CuP10 (P-1) / r2SCAN+rVV10 / bulk modulus divided by modulus of rigidity: 1.34 / longitudinal wave velocity: 4.55 km/s / transverse wave speed cT: 2.78 km/s / mean acoustic wave velocity: 3.07 km/s / Debye temp.: 335 K / κL,min: 0.76 W m-1 K-1
Zn9Ag2Ca3 (Immm) / r2SCAN (remark: metallic, and in good metals electrons carry most of the heat) / bulk modulus divided by modulus of rigidity: 2.01 / longitudinal wave velocity: 4.27 km/s / transverse wave speed cT: 2.34 km/s / mean acoustic wave velocity: 2.61 km/s / Debye temp.: 293 K / κL,min: 0.71 W m-1 K-1